Computed values

Ta₂Bi₂SrO₉ in I4/mmm, No. 139, conduction electrons
functional: r2SCAN+SOC
thermoelectric power at 600 K and a carrier density of 1e+18 cm⁻³: -618 μV/K
thermoelectric power at 600 K and a carrier density of 1e+19 cm⁻³: -420 μV/K
thermoelectric power at 600 K and a carrier density of 1e+20 cm⁻³: -228 μV/K
thermoelectric power at 600 K and a carrier density of 1e+21 cm⁻³: -59 μV/K

RbBeUS4 in P21/m
functional: DFT-r2SCAN
electron m* (∥ a): 0.89 m₀
me*[010]: 16 m₀

CrFeIr in P-6m2
functional: DFT-r2SCAN
dNN(Cr–Fe): 2.39 angstrom
closest Ir–Ir contact distance: 2.64 angstrom

Pb₂Cs₃I₇ in I4/mmm, No. 139
functional: r2SCAN+rVV10
principal component of the electric field gradient at the lead site: -5.41 ×10²¹ V/m²
EFG asymmetry (Pb): 0.00